Calculated properties

## Ba3LaO4 [C2/m]
r²SCAN results
elongation of the equilibrium shape: 1.02
flatness of the equilibrium shape: 1.092
share of the equilibrium shape on its main form of face: 27 %
mean surface energy of the equilibrium shape: 0.43 J/m²
formation energy of a 5 nm particle: -2.788 eV per atom
sphericity of the equilibrium shape: 0.90

## YTiO3 [P21]
r2SCAN+U results
largest atomic moment: 0.50 μB
magnetisation: 0.00 T
experiment: YTiO3 (Pnma): ordered moment 0.77 μB (powder, for Ti, low temperature, neutron diffraction); YTiO3 (phase not stated): saturation moment per atom 0.168 μB (4.2 K, b and c are easy axes, magnetization)

## In2(C2O4)(SeO3)2·4H2O [P-1], electrons in the conduction band
HSE06 + spin-orbit coupling results
remark: The electrons are so heavy that they may hop rather than move in bands, which the calculation assumes
Seebeck coefficient at 600 K (doping 1e+18 per cm³): -736 μV/K
Seebeck coefficient at 600 K (doping 1e+19 per cm³): -537 μV/K
Seebeck coefficient at 600 K (doping 1e+20 per cm³): -338 μV/K
Seebeck coefficient at 600 K (doping 1e+21 per cm³): -133 μV/K

## CsCl-type RhAl, biaxially strained by -0.75% in the (001) plane
HSE results
density of states within about 0.2 eV of the Fermi level: 0.173 states/eV per atom
mean Fermi velocity: 8.270 10⁵ m/s

## Rb2CuCl3 [Pnma]
r2SCAN+rVV10 and r2SCAN results
electron Frohlich coupling: 2.66
electron polaron binding: 61 meV
electron polaron mass: 0.72 m_e
hole Frohlich coupling: 14.5
mean longitudinal polar phonon: 22 meV

## Au12Cu3Zn [P4/mmm], neutral Cu-on-Au antisite (CuAu) (site 5 of 5), pure-element reservoirs, 32-atom supercell
GGA-PBEsol results
formation energy: 0.04 eV

## CaAg2Au [I4/mmm]
r²SCAN results
density: 9.46 g/cm³
energy above competing phases: 91 meV/atom
cohesive energy: 3.15 eV/atom
states at Fermi level: 0.39 per eV per atom

## CaAcPS [R3m]
r2SCAN+rVV10 results
distance to the next valence band: 0.00 eV